Simulation summary

Calculations on KAlH4 (I41/a) with r²SCAN yield a hole effective mass mh* in the (001) plane of 2.1 m₀ and a hole effective mass along c of 1.9 m₀.

Calculations on orthorhombic antiperovskite Ca3GeO (Pnma) (at 300 K) with r²SCAN yield a median mean free path of heat carriers of 3.4 nm, a median velocity of the phonons responsible for heat conduction of 2.2 km/s and a median relaxation time of heat-carrying phonons of 1.7 ps.

Calculations on a Ho dopant on a Ga site in GaAlP2 (R3m) (in the growth that favours it most) with r²SCAN with HSE06 band edges yield a formation energy at the VBM for charge state 0 of 2.39 eV, a formation energy at the VBM for charge state -1 of 4.96 eV and a formation energy at the VBM for charge state -2 of 7.81 eV.

Calculations on In2Al5As4Sb3 (R3m) with HSE (remark: doubtful: it includes the strain energy of another functional's geometry) yield a formation energy per atom of -0.4 eV atom⁻¹.

With r²SCAN, we obtain for Nb6PtCu (Pm-3) a ħω_p of 3.37 eV, an rms band velocity at the Fermi level of 2.36 ×10⁵ m/s and a ρλ of 11.4 ×10⁻¹⁶ Ω m².

Calculations on TiAl(101) on Ti-ended Ti5Si3(10−11) (Mn5Si3 structure) with r²SCAN+rVV10 yield a reversible work per unit area to separate the interface into two free surfaces of 3.35 J m⁻², an adhesion energy Wad (capped at twice the metal's surface energy) of 3.35 J m⁻², an equilibrium contact angle of 51 ° and an equilibrium interface separation deq of 1.91 Å.

With r²SCAN, we obtain for Yb2CuGe4O12 (P-1) (at 600 K) an ω at 50% κph accumulation of 53 cm⁻¹ and an ω at 90% κph accumulation of 226 cm⁻¹.

Calculations on a (1 1 0)-oriented surface of CaAlSi (I41md) (13.4 Å film) with r²SCAN+D3(BJ) (remark: doubtful: it includes the strain energy of another functional's geometry) yield a surface energy per unit area of 1.1 J m⁻².